Simulation summary

the Ag-Zn-Ga compound Ag<sub>3</sub>ZnGa<sub>3</sub> (P6<sub>3</sub>/m) was studied in r2SCAN, where its resistivity times mean free path along worst axis equals 17.3 ×10⁻¹⁶ Ω m².